Calculated properties

r²SCAN+U run on monoclinic MgNi2O4 (space group Cm) finished: magnetization = 0.22 T
r²SCAN+U run on MgCoSn2V3(PO4)6 (space group P1) finished: magnetization = 0.050 T